DFT results

r2SCAN gives NaAlPO4F [C2/c] (at 600 K) a κ_lat of 3.3 W/(m·K), an isotopically pure lattice thermal conductivity of 3.3 W/(m·K), a κ_lat (grain size 100 nm) of 3.0 W/(m·K), a lattice thermal diffusivity (D_lat) of 0.95 mm²/s, a CV per unit volume of 3.53 MJ/(m³ K) and an anharmonic phonon linewidth as a percentage of phonon frequency (weighted by heat capacity) of 5.5.
r2SCAN predicts that stranskiite (CuZn2As2O8) (at 300 K) has a κ_lat of 5.8 W/(m·K), an isotopically pure lattice thermal conductivity of 5.8 W/(m·K), a κ_lat (grain size 100 nm) of 3.9 W/(m·K), a lattice thermal diffusivity (D_lat) of 2.3 mm²/s, a CV per unit volume of 2.56 MJ/(m³ K) and an anharmonic phonon linewidth as a percentage of phonon frequency (weighted by heat capacity) of 2.0.
r2SCAN+U gives CrInO3 [R-3] (at 300 K) a phonon thermal conductivity along the a axis of 15 W/(m·K), a lattice contribution to the b-axis thermal conductivity of 15 W/(m·K) and a lattice thermal conductivity along the c axis of 16 W/(m·K).
r2SCAN gives Ba4PdO6 [R-3c] (at 600 K) a phonon thermal conductivity along the a axis of 1.5 W/(m·K), a lattice contribution to the b-axis thermal conductivity of 1.5 W/(m·K) and a lattice thermal conductivity along the c axis of 1.8 W/(m·K).
r2SCAN+U predicts that brannerite-type V2MnO6 (at 300 K) has a κ_lat of 4.1 W/(m·K), an isotopically pure lattice thermal conductivity of 4.1 W/(m·K), a κ_lat (grain size 100 nm) of 3.6 W/(m·K), a lattice thermal diffusivity (D_lat) of 1.5 mm²/s, a CV per unit volume of 2.70 MJ/(m³ K) and an anharmonic phonon linewidth as a percentage of phonon frequency (weighted by heat capacity) of 3.4.
r2SCAN gives Ba3Hf2O5S2 [I4/mmm] (at 600 K) a κ_lat of 2.4 W/(m·K), an isotopically pure lattice thermal conductivity of 2.4 W/(m·K), a κ_lat (grain size 100 nm) of 2.0 W/(m·K), a lattice thermal diffusivity (D_lat) of 1.1 mm²/s, a CV per unit volume of 2.18 MJ/(m³ K) and an anharmonic phonon linewidth as a percentage of phonon frequency (weighted by heat capacity) of 4.6.
r2SCAN+U predicts that trilayer nickelate Ni3La4O8 (at 300 K) has a κ_lat of 4.9 W/(m·K), an isotopically pure lattice thermal conductivity of 4.9 W/(m·K), a κ_lat (grain size 100 nm) of 3.8 W/(m·K), a lattice thermal diffusivity (D_lat) of 1.9 mm²/s, a CV per unit volume of 2.56 MJ/(m³ K) and an anharmonic phonon linewidth as a percentage of phonon frequency (weighted by heat capacity) of 3.2.
r2SCAN predicts that inverse spinel Mg2SnO4 [Imma] (at 600 K) has a κ_lat of 11 W/(m·K), an isotopically pure lattice thermal conductivity of 11 W/(m·K), a κ_lat (grain size 100 nm) of 6.7 W/(m·K), a lattice thermal diffusivity (D_lat) of 3.2 mm²/s, a CV per unit volume of 3.31 MJ/(m³ K) and an anharmonic phonon linewidth as a percentage of phonon frequency (weighted by heat capacity) of 2.0.
r2SCAN predicts that AlSnO4B [Pnma] (at 600 K) has a phonon thermal conductivity along the a axis of 3.2 W/(m·K), a lattice contribution to the b-axis thermal conductivity of 5.0 W/(m·K) and a lattice thermal conductivity along the c axis of 3.2 W/(m·K).
r2SCAN+rVV10 gives Cd2Hg2MgTe5 [I-4m2] (at 300 K) a κ_lat of 0.68 W/(m·K), an isotopically pure lattice thermal conductivity of 0.69 W/(m·K), a κ_lat (grain size 100 nm) of 0.56 W/(m·K), a lattice thermal diffusivity (D_lat) of 0.58 mm²/s, a CV per unit volume of 1.17 MJ/(m³ K) and an anharmonic phonon linewidth as a percentage of phonon frequency (weighted by heat capacity) of 5.8.
r2SCAN gives W2AlNaO8 [C2/c] (at 300 K) a phonon thermal conductivity along the a axis of 2.6 W/(m·K), a lattice contribution to the b-axis thermal conductivity of 1.8 W/(m·K) and a lattice thermal conductivity along the c axis of 1.1 W/(m·K).
r2SCAN+U predicts that Co3Mg2O8 [P-1] (at 300 K) has a κ_lat of 19 W/(m·K), an isotopically pure lattice thermal conductivity of 19 W/(m·K), a κ_lat (grain size 100 nm) of 11 W/(m·K), a lattice thermal diffusivity (D_lat) of 6.4 mm²/s, a CV per unit volume of 2.98 MJ/(m³ K) and an anharmonic phonon linewidth as a percentage of phonon frequency (weighted by heat capacity) of 0.99.